* YPdAl5 (P4/mmm): vdW-DF3-opt2 computed E_g 0.00 eV
* ScAgSSe (R-3m): r2SCAN meta-GGA reciprocal of the direction-averaged inverse hole effective mass 0.896 m₀
* defect chalcopyrite cadmium aluminum selenide: r2SCAN+rVV10 E_form -0.95 eV atom⁻¹
* (1 0 0) ordered Ta0.5Nb0.5C surface (P4/nmm), t_film = 4.7 Å: r2SCAN+SOC vacuum work function 4.06 eV
* LuZn3As3 (P6_3/mmc): r2SCAN meta-GGA ΔE_hull 12 meV atom⁻¹, cohesive energy (E_coh) 3.11 eV atom⁻¹, ρ_calc 6.76 g/cm³
* TaCu4 (I4/m): r2SCAN meta-GGA ρ_calc 11.30 g/cm³, energy above the convex hull of competing phases 132 meV atom⁻¹, N(E_F) 0.55 per eV per atom
* CsAuS3 (C2/c): r2SCAN+rVV10 RMS atomic displacement (Cs, a axis, 298 K) 0.195 Å, root mean square displacement (RMSD) of Cs along the crystallographic b axis at 298 K 0.170 Å, root mean square atomic displacement (Cs, ∥ c, 298 K) 0.166 Å, RMS atomic displacement (Au, a axis, 298 K) 0.141 Å, root mean square displacement (RMSD) of Au along the crystallographic b axis at 298 K 0.162 Å, root mean square atomic displacement (Au, ∥ c, 298 K) 0.163 Å
* Au3Pd (P6_3/mmc): PBEsol+DMFT largest paramagnetic-state d-shell local moment at long times 0.000 μ_B, largest instantaneous d-shell magnetic moment 0.625 μ_B, QP mass enhancement 1.014
* La2Rh4BiSb3 (P-4m2): r2SCAN meta-GGA d ln μ/d ln V of the magnetic moment μ 2.46, bulk modulus 117 GPa
* SrTeF6 (C2/m), (100) surface, 8.9 Å film: HISS+SOC computed direct gap E_g,dir 6.954 eV
* YSi2 (P6/mmm), +1.2% uniaxial strain along [1-100]: DFT (PBEsol) lowest zone-center optical phonon frequency (negative if imaginary) 136.4 1/cm
* open-framework silicon (Si24) (Cmcm): r2SCAN meta-GGA rms atomic displacement of silicon per Cartesian direction at 0 K 0.049 Å
* In7Te10 (R32), hole carriers: HSE06 hybrid DFT thermopower at 900 K for a doping level of 1e+18 cm⁻³ 676 μV K⁻¹, thermopower at 900 K for a doping level of 1e+19 cm⁻³ 478 μV K⁻¹, thermopower at 900 K for a doping level of 1e+20 cm⁻³ 278 μV K⁻¹, thermopower at 900 K for a doping level of 1e+21 cm⁻³ 72 μV K⁻¹
* Ag2AlBS4 (I-4), silicon at the aluminum position: r2SCAN with HSE06 band edges (remark: further charges may be stable) (+/-) CTL above the VBM 2.31 eV, (+/-) CTL below the CBM 0.92 eV
* KTlZnF6 (P-31c): HSE06 hybrid DFT computed smallest direct band-gap energy E_g,dir 5.22 eV, computed band gap with SOC 5.14 eV, computed minimum direct band gap with spin-orbit coupling 5.22 eV
* Hf2TaSe6 (C2/m): r2SCAN+rVV10 DOS at E_F 0.29 per eV per atom
* BaAg2GeS4 (I222): r2SCAN meta-GGA (remark: signs depend on the cell's orientation) second-order non-linear optical coefficient d14 -9.91 pm/V
* LaPd6Si4 (P-6m2): r2SCAN meta-GGA plasma energy ħω_p along a 3.3 eV, c-axis plasma frequency 4.4 eV
* β-tungsten trioxide (Pbcn), uniaxial strain ε = +0.5% along [100]: DFT (PBEsol) (remark: without LO-TO splitting) highest phonon wavenumber at q = 0 (without LO–TO splitting) 1064 1/cm
* PbSn6GeS8 (Cm): r2SCAN+rVV10 computed E_g 0.86 eV
* La3AuGa5 (P-62m): PET-OMat-S (machine-learned potential) bulk modulus B 60 GPa
* silver tetrachlorogallate (I-4): r2SCAN+rVV10 average net Bader charge per Ag atom 0.60 e, average net Bader charge per Ga atom 1.64 e, average net Bader charge per Cl atom -0.56 e
* TlMnF4 (C2/c): r2SCAN+U, with HSE06's ε∞ ε_s 14.0
* amorphous Ni67W17Zr16: r2SCAN meta-GGA (remark: a learned potential made the glass; some cells are partly ordered; this method failed its lab check) thermal conductivity at 600 K 10.2 W m-1 K-1
* sodalite-type Ca4Al6O12Te: r2SCAN meta-GGA mean force-constant self-term for Ca 117 N/m, mean force-constant self-term for Al 482 N/m, mean force-constant self-term for O 287 N/m, mean force-constant self-term for Te 61 N/m
* CsSrGaF6 (P312): r2SCAN meta-GGA magnitude of C_Q(Sr) 69.1 MHz, highest nuclear quadrupole resonance frequency of strontium 11.5 MHz, EFG tensor eigenvalue V_zz for Ga 0.35 ×10²¹ V/m², electric field gradient asymmetry η at the gallium nucleus 0.00, magnitude of C_Q(Ga) 1.45 MHz, highest nuclear quadrupole resonance frequency of gallium 0.725 MHz
* Mn4CoGe (P4_2/mmc): r2SCAN meta-GGA site magnetic moment (max.) 3.61 μ_B, magnetic polarization J 0.00 T, magnitude of the spin polarization at the Fermi level 0.00 %, E(lowest non-FM order) − E(FM) -139 meV per magnetic atom
* MnFe3Pt3Ni (Pmm2): r2SCAN meta-GGA (remark: doubtful: the average over energy may be far from the value at the Fermi level itself, and can even change the other way) D(E) averaged from about 0.2 eV below to about 0.2 eV above E_F 0.558 states/eV per atom
* HgCd3In8Se16 (P-4m2): r2SCAN+rVV10 E_form -0.68 eV atom⁻¹
* InSb3S6 (Cmc2_1): r2SCAN+rVV10 average net Bader charge per In atom 1.34 e, average net Bader charge per Sb atom 1.31 e, average net Bader charge per S atom -0.88 e
* V8Ni (I4/mmm), (100) surface, 13.0 Å film: DFT (PBEsol) (remark: doubtful: the cells may be in different spin or electronic states, so their differences needn't come from the stated change) D(E) averaged from about 0.2 eV below to about 0.2 eV above E_F 1.162 states/eV per atom
* Cs3La2SmS6 (C2/m): r2SCAN+rVV10 (remark: 4f levels left out) ΔE_hull 4 meV atom⁻¹, ρ_calc 4.48 g/cm³